Computed values

Pd7Ga3 (space group C2/m), ion: Pd, by: vacancy, directions: 1 by a learned potential (on structures that it relaxed and DFT didn't) => activation energy for palladium migration by the vacancy mechanism along the most favourable path, from a machine-learned interatomic potential 0.86 eV